Calculated properties

formula  symmetry  case  theory  remark  result  measured
ordered In0.75Al0.25N  Cm  -  r²SCAN  -  net moment 0.0 μB per atom  -
ScZnSn  Pnma  -  HSE  doubtful: it includes the strain energy of another functional's geometry  energy of formation -0.5 eV per atom  -
Y2AgIn3  P3m1  -  r²SCAN  -  field gradient Vzz (Ag) 4.00 ×10²¹ V/m²; field gradient's asymmetry (Ag) 0.00  -
Y6P3TeSe2  C2/m  on the lattice of Sc6P3TeSe2  PET-MAD-S 1.6 (machine-learned potential)  -  lowest optical phonon at the zone centre (negative if imaginary) 84.63 cm⁻¹  -
LaAg2Al4  Cmmm  -  r²SCAN  -  nearest neighbours (Ag–Al) 2.58 Å; nearest neighbours (La–Ag) 3.44 Å  -
Sr10Bi4O3  I4/mmm  -  r²SCAN+rVV10  -  mean Bader charge (Sr) 1.33 e; mean Bader charge (Bi) -2.15 e; mean Bader charge (O) -1.55 e  -
Ti4CoNi  P4/mmm  -  r²SCAN  -  plasma frequency 4.14 eV; rms Fermi velocity 3.63 ×10⁵ m/s; resistivity times mean free path 10.9 ×10⁻¹⁶ Ω m²; lowest plasma frequency 3.37 eV; highest plasma frequency 4.48 eV; resistivity times mean free path along best axis 9.36 ×10⁻¹⁶ Ω m²  -
AgPuH2Br8  P-1  -  r²SCAN+rVV10  -  site moments (Ag) -0.27 μB; site moments (Pu) 4.01 μB  -
WMoRu5Ir  Amm2  -  GGA-PBEsol  -  density of states within about 0.2 eV of the Fermi level 0.855 states/eV per atom; shear modulus (Hill average) 200.1 GPa; Young's modulus (Hill average) 502.6 GPa; Poisson's ratio (Hill average) 0.256; longitudinal speed of sound in a polycrystal 6.463 km/s; transverse speed of sound in a polycrystal 3.700 km/s  -
amorphous Co67Hf17Si9B7  -  -  r²SCAN  a learned potential made the glass  density 9.970 g/cm³; formation energy -0.148 eV/atom  -
Ba2(O2)F6  P-1  -  r²SCAN  -  mean Bader charge (Ba) 1.73 e; mean Bader charge (O) 0.21 e; mean Bader charge (F) -0.65 e  -
Li2SrGeS4  I-42m  -  r²SCAN  -  energy above hull 0.0 meV/atom; cohesive energy 4.02 eV/atom; density 2.98 g/cm³  density 3.027 g/cm³ (tetragonal, calculated from X-ray cell)
Ti4C3N  R-3m  -  linear response in r²SCAN  -  electron-phonon coupling λ 0.25  -
Ruddlesden-Popper Sr2TiO4  -  Li-on-Sr substitution  DD-RSH-CAM  -  transition level above valence band (+1/-1) 1.66 eV; transition level below conduction band (+1/-1) 3.17 eV  -
VPt2Al4  R-3m  uniaxial [1-100] strain of +1%  GGA-PBEsol  not the ground state  net moment 0.0 μB per atom  -
Cmce Ga(001) on Pm-3m TiIr3(110), fit 3  -  -  r²SCAN+rVV10  -  work of separation 4.46 J/m²; shortest distance across 2.51 Å; contact potential -0.550 eV  -